| Crystal | Symmetry | Method | Unscreened Drude plasma frequency ħω_p [eV] | Minimum unscreened plasma energy over polarizations [eV] | ħω of the lowest plasmon [eV] | −ε1/ε2 at 633 nm | Opaque-surface solar absorptance α_sol [%] | Luminous transmittance of a 10 nm thick film [%] |
|---|---|---|---|---|---|---|---|---|
| Sc2Zn2In | Cmmm, no. 65 | DFT (r2SCAN) | 4.51 | 3.94 | 13.26 | 0.09 | 44 | 34 |